Calculated properties

Au6InGe2 (space group C2/m) was studied in r2SCAN, where its interband ε_2 at 0.5 eV equals 132, its interband ε_2 at 0.75 eV equals 87, its interband ε_2 at 1 eV equals 60, its interband ε_2 at 1.25 eV equals 48, its interband ε_2 at 1.5 eV equals 32 and its interband ε_2 at 2 eV equals 21.